Simulation summary

Within r²SCAN, CuGaSnS4 (space group No. 82) is found to have an electronic band gap at the r2SCAN level without SOC of 1.29 eV. Within r²SCAN, CuZn11Ga17 (space group No. 8) is found to have a density of electronic states at εF of 0.27 per eV per atom. Within HSEsol, In4HgSeTe2 (space group P2/m) (at 2 GPa) is found to have an atomic volume of 26.0 Å^3/atom. Within r²SCAN, AgAl4 (space group No. 166) is found to have a magnetization M of 0.00 μB/atom. Within r²SCAN, AuGaSi (space group No. 12) is found to have a number of electrons in occupied 3p states per Si atom of 2.8 and a barycentre of the filled part of the Si 3p band referenced to the Fermi energy of -4.23 eV. CaCd(SO4)2 (310) (space group No. 119) was studied in r²SCAN, where its surface energy equals 0.45 J/m^2. The point defect v_{O} in Y4Zr3O12 (space group No. 2) (atomic position 2i: 0.17, 0.43, 0.57) was studied in r2SCAN with HSE06 band edges (remark: further charges may be stable), where its ZPL energy for hole capture by the +1 charge state equals 3.85 eV, its mean energy of the phonons coupled to hole capture by a centre of charge +1 equals 51 meV and its PL band maximum ħω_max for radiative capture of a VBM hole in charge state +1 equals 2.59 eV. C19H14Cl2O3 (space group P21) was studied in r2SCAN+rVV10, where its atomic volume equals 10.5 Å^3/atom. NpCoGe2 (space group No. 63) was studied in r²SCAN, where its Np-6d N(EF) per eV per Np atom equals 0.37, its Np-5f N(EF) per eV per Np atom equals 0.56, its Co-3d N(EF) per eV per Co atom equals 0.76, its Ge-4s N(EF) per eV per Ge atom equals 0.031 and its Ge-4p N(EF) per eV per Ge atom equals 0.22. Within HSE, MgBeHg4Se6 (space group P3m1) is found to have a theoretical min. direct gap of 0.422 eV. CsLuHgTe3 (space group No. 63) was studied in r2SCAN+rVV10, where its modulus of elasticity in shear equals 15 GPa and its Young modulus equals 38 GPa. Within GGA-PBEsol, Ti2Pt2Ni2InAl (space group P-4m2) is found to have a lowest optical phonon frequency at Γ (imaginary shown as negative) of 63.39 cm⁻¹. Sr2PtIn3Ga4 (space group No. 115) was studied in r²SCAN, where its ρ_calc equals 7.066 g/cc, its mean nearest-neighbour distance equals 2.851 Å, its lattice constant a equals 4.570 Å, its length of lattice vector c equals 11.18 Å and its avg. 1NN shell distance (In site) equals 2.719 Å. Within r2SCAN+U, Cs3Cd2MnF9 (space group No. 164) is found to have an electron effective mass in the ab plane of 0.47 m0 and an effective mass of electrons along the crystallographic c axis of 0.50 m0. Within r²SCAN, amorphous Zr0.7Si0.3O1.45N0.36 on GaN (remark: a learned potential made the glass) is found to have a mass density of the insulator of 4.481 g/cc and a high-frequency dielectric constant of the insulator of 4.314. Ti2InN (space group No. 194) was studied in GGA-PBEsol, where its atomic volume equals 14.0 Å^3/atom. Within r²SCAN, Ba3Cu2Ag4 (100) (space group No. 12) (top layer Ag, then Cu) is found to have a workfunction of 3.33 eV. BaAgGa2Al (space group No. 119) was studied in r²SCAN, where its interband ε2 at 3 eV equals 13 and its interband ε2 at 5 eV equals 6.0. TiMo2Ga2 (100) (space group No. 127) (6.7 Å thick) was studied in r²SCAN, where its electronic density of states near the Fermi level (within about 0.2 eV) equals 0.814 states/eV per atom. K5In3F14 (space group No. 128) was studied in r²SCAN, where its ΔE_hull equals 3 meV per atom, its atomisation energy per atom equals 4.05 eV/atom and its ρ_calc equals 3.61 g/cc. ZrZn2 on AlN(10-10) was studied in r²SCAN, where its interfacial energy σ equals 1.60 J/m^2. Zr2Mn4Al3C3 (space group No. 15) was studied in r²SCAN, where its shortest Mn–C distance equals 1.97 Å, its shortest Zr–C distance equals 2.27 Å and its first-neighbor distance r(Al–Al) equals 2.62 Å. Within r²SCAN, Sr2GdOsO6 (space group C2/m) is found to have an electron effective mass at 2° from the normal to the bc plane of 0.55 m0, an electron effective mass at 2° from the c axis of 1.0 m0 and a me* along b of 1.1 m0. Ca3NbO6 (space group No. 4) (start: HSE06) was studied in spin-polarised G0W0@HSE06, where its onset of empty d states above EC in HSE06-based G0W0 equals 3.40 eV. Electrons in the conduction band of Ca3ZnO4 (space group No. 123) was studied in r2SCAN + SOC, where its Seebeck coefficient (1e+18 cm⁻³ doping, 900 K) equals -526 μV K⁻¹, its Seebeck coefficient (1e+19 cm⁻³ doping, 900 K) equals -330 μV K⁻¹ and its Seebeck coefficient (1e+20 cm⁻³ doping, 900 K) equals -150 μV K⁻¹. CsK2Au3 (space group P4/mmm) was studied in r²SCAN, where its theoretical Eg^dir equals 1.47 eV and its bandgap calculated with spin–orbit coupling (SOC) equals 0.21 eV. Na2LiAgBe4Sb4 (space group No. 12) was studied in AK13, where its hole effective mass (harmonic mean over directions) equals 0.459 m0. Within r2SCAN + SOC, electrons in Sm3TlC (space group Pm-3m) (remark: The undoped crystal's own electrons and holes change the coefficient by 10 μV/K or more up to 10²⁰ per cm³ at 300 K, up to 10²¹ at 600 K and up to 10²¹ at 900 K, and the second set's often at heavier doping and lower temperature too. Those values, of which some even have their sign reversed, hang on the overlap, and on giving electrons and holes the same relaxation time. r2SCAN can close a real gap. In the DFT code and without spin-orbit coupling, HSE06 gives these bands no gap) is found to have a maximum power factor per unit relaxation time (PF/τ) at 300 K of 9.7 ×10¹⁰ W/(m K² s), a maximum power factor per unit relaxation time (PF/τ) at 600 K of 18 ×10¹⁰ W/(m K² s) and a maximum power factor per unit relaxation time (PF/τ) at 900 K of 17 ×10¹⁰ W/(m K² s). Within r2SCAN+rVV10 with HSE06 band edges, the point defect v_{F} in t-BaSnF4 (Wyckoff site 2c, atomic coordinates 0.25, 0.25, 0.81) is found to have a (0/+1) CTL above the VBM of 3.50 eV, a (0/+1) CTL below the CBM of 0.91 eV, a (-1/0) CTL above the VBM of 4.22 eV and a (-1/0) CTL below the CBM of 0.18 eV. BaIrP (space group No. 198) was studied in r²SCAN, where its modulus of elasticity in shear equals 36.2 GPa, its Young modulus equals 97.2 GPa, its transverse contraction ratio equals 0.34, its ρ_calc equals 8.71 g/cc, its bulk modulus B equals 101 GPa and its universal elastic anisotropy index equals 0.24. Within r2SCAN+U, K2CoWO2(PO4)2 (space group No. 92) is found to have a K/μ of 1.80, a longitudinal acoustic velocity of 5.83 km/s, a shear wave velocity of 3.29 km/s, a mean acoustic wave velocity of 3.66 km/s, a θD of 450 K and a κL,min of 1.2 W/m·K. Within r2SCAN+U, SrNiCr2O8 (space group R-3) is found to have an average spin moment per Ni atom including induced moments of 2 μB.